[HSE06 hybrid DFT] trigonal WMoTe2Se2 [P3m1, No. 156]: computed E_gap = 0.65 eV